Task: estimate the HSEsol result for SrSn2 [I41/amd].
Answer: density of states N(E) averaged over approximately E$_{F}$ ± 0.2 eV 0.375 states/eV per atom

Q: What does PBEsol give for Al$_{3}$Ti$_{2}$W [P-3m1]?
A: The density of states N(E) averaged over approximately E$_{F}$ ± 0.2 eV is 0.357 states/eV per atom, the modulus of rigidity (Hill average) is 63.45 GPa, the Young's modulus (Voigt–Reuss–Hill average) is 165.9 GPa, the elastic modulus C$_{11}$ is 260.5 GPa, the elastic modulus C$_{12}$ is 126.0 GPa and the elastic modulus C$_{13}$ is 44.32 GPa.